First-principles data

Ga3AsSe3 (Cm), holes; HSE06+SOC; highest power factor over relaxation time (300 K) 15 ×10¹⁰ W/(m K² s); highest power factor over relaxation time (600 K) 26 ×10¹⁰ W/(m K² s); highest power factor over relaxation time (900 K) 33 ×10¹⁰ W/(m K² s)
Y3Ru2Ni (P4/mmm, No. 123), neutral antisite ruthenium on the yttrium sublattice (Ru(Y)) (8-fold site), supercell size: 24 atoms; r2SCAN; mean outward shift of the defect site's first shell of neighbours -0.256 Å; largest shift of a host atom 0.348 Å
Si0.68Sr0.32OxNy glass (N/(N+O) = 0.68); r2SCAN (remark: a learned potential made the glass); static dielectric constant 9.916
CaGa3Al4 (P4/mmm, No. 123); r2SCAN; shear modulus 35.3 GPa; Young's modulus 89.9 GPa; Poisson ratio 0.27; density 3.80 g/cm³; hydrostatic bulk modulus 65.5 GPa; universal anisotropy index 0.23
baddeleyite-type titania (P2_1/c, No. 14), +1.5% shear, axes [100] and [010]; PBEsol; static dielectric constant 27.4 [experimental value: unstrained TiO2 (phase not stated): static permittivity = 90 (ceramic, at 1 MHz)]
TiMoGa2Ge2 (P-1, No. 2); r2SCAN; density 7.69 g/cm³; cohesive energy 4.23 eV/atom; states at Fermi level 0.417 per eV per atom
SbTe2 (Cmce); r2SCAN+rVV10; reflectance (450 nm) 59 %; reflectance (550 nm) 61 %; reflectance (633 nm) 62 %; reflectance (650 nm) 62 %
Ce3Pt3Sb4 (I-43d); AMSET without the carriers' screening of phonons (r2SCAN's bands fitted to HSE06's, with spin-orbit coupling); share of polar phonons in the pure crystal's scattering of electrons at 600 K 93 %; ratio of the best axis's peak power factor with electrons at 600 K by AMSET to the worst axis's at that doping 1.0; peak power factor with electrons at 600 K by AMSET along the best axis 7.6 μW/(cm K²); conductivity with 10¹⁹ electrons per cm³ at 600 K by AMSET 13 S/cm; mobility with 10¹⁹ electrons per cm³ at 600 K by AMSET 4 cm²/(V s)
Ag2NiRhF8 (P2/m, No. 10); r2SCAN+U; vibrational free energy (50 K) 46 meV/atom; vibrational free energy (100 K) 42 meV/atom; vibrational free energy (200 K) 27 meV/atom; vibrational free energy (298 K) 2 meV/atom; vibrational free energy (600 K) -114 meV/atom; vibrational free energy (1000 K) -325 meV/atom
HfH2(101) deposited on V3Ge(111); r2SCAN+rVV10; work of separation 3.34 J/m²; shortest distance across 1.78 Å; contact potential -0.201 eV
Ru4Al3P (Pmmm); r2SCAN; states at the Fermi level per eV per atom of its element (Ru 4d) 0.72; states at the Fermi level per eV per atom of its element (Al 3p) 0.11; states at the Fermi level per eV per atom of its element (P 3p) 0.097
Ti4RhPd (P4/mmm, No. 123), (001)-plane biaxial strain: -3%; PET-OMat-S (machine-learned potential) (remark: without LO-TO splitting); highest zone-center phonon frequency 320 cm⁻¹
BaHfSb2O8 (P-3m1); SevenNet-0 (machine-learned potential) (remark: without LO-TO splitting); highest zone-center phonon frequency 882 cm⁻¹
C18H12Br2N2Pd (P-1, No. 2); r2SCAN+rVV10; electron density of states mass 6.2 m_e; effective density of conduction states at 300 K 3.9e+20 per cm³; distance to the next conduction band 0.09 eV; hole mass 12 m_e; hole density of states mass 8.5 m_e; effective density of valence states at 300 K 6.2e+20 per cm³
Na2TlMoF6 (P2_1/c, No. 14); r2SCAN+U; nearest neighbours (Mo–F) 2.04 Å; nearest neighbours (Na–F) 2.26 Å; nearest neighbours (Tl–F) 2.53 Å
Ba8NiAu2Zn (P2/m); r2SCAN; net magnetic moment 0.03 μB per atom
CeMgNi4 (F-43m); r2SCAN; elastic constant (C11) 195 GPa; elastic constant (C12) 109 GPa; elastic constant (C44) 73.1 GPa
orthorhombic perovskite calcium zirconium sulfide, antisite calcium on the zirconium sublattice (Ca(Zr)); r2SCAN with HSE06 band edges (remark: further charges may be stable); transition level above valence band (0/-1) 0.23 eV; transition level below conduction band (0/-1) 1.80 eV; transition level above valence band (-1/-2) 0.30 eV; transition level below conduction band (-1/-2) 1.73 eV
KFe(HPO3)2 (P6_3mc, No. 186); r2SCAN+U; electron mass (in the ab plane) 4.6 m_e
Cd3(CO3)(SeO3)(OH)2 (Pnma, No. 62); r2SCAN+rVV10 shifted to the HSE06 gap; refractive index at long wavelengths 1.81; electronic permittivity 3.29; refractive index at 589 nm 1.84; birefringence at long wavelengths 0.048; birefringence at 589 nm 0.051; Abbe number 42
LiBr(100)/Rb2S3(110) interface; r2SCAN+rVV10 with HSE06 band edges; valence offset (film less substrate) -2.16 eV; conduction offset (film less substrate) 1.58 eV
amorphous Sb35Ge10Se55; r2SCAN with HSE06's shift (remark: a learned potential made the glass); refractive index at 1550 nm 3.401
TiNi4Cu5 (P4/mmm, No. 123); mBEEF (remark: doubtful: a missing or small moment may come from starting with too little spin, or none); density of states within about 0.2 eV of the Fermi level 1.125 states/eV per atom
CaFe2Ga2C (P4/mmm); r2SCAN; wavelength (dip in reflectance) 580 nm; reflectance (dip in reflectance) 43 %